Simulation summary

Within r2SCAN+rVV10 shifted to the HSE06 gap, MgIn<sub>2</sub>Br<sub>3</sub>Cl [#71] is found to have an onset of direct absorption at 1 per μm of 3.29 eV, a calculated onset above band gap of 0.00 eV, an onset of direct absorption at 10 per μm of 4.09 eV, a direct absorption at 589 nm of 0.00 per μm and an efficiency of an ideal solar cell 0.5 μm thick by direct absorption of 2.3 %.

Within hybrid DFT (HSE06), a complex of a monovacancy and Li at an interstitial site in diamond cubic Si [#227] (remark: the atom fills the vacancy) is found to have a transition level above valence band (+1/0) of 0.15 eV, a transition level below conduction band (+1/0) of 0.99 eV, a transition level above valence band (0/-1) of 0.71 eV, a transition level below conduction band (0/-1) of 0.43 eV, a transition level above valence band (-1/-2) of 0.96 eV and a transition level below conduction band (-1/-2) of 0.18 eV.

Within DFT (r2SCAN), CsBaNp<sub>2</sub>O<sub>7</sub> [#123] is found to have a hole mass (in the ab plane) of 2.1 m_e.

Within DFT (r2SCAN), LaIrPdSi<sub>2</sub> [#119] is found to have a permittivity at 633 nm (ε1) of 0.16 and a permittivity at 633 nm (ε2) of 15.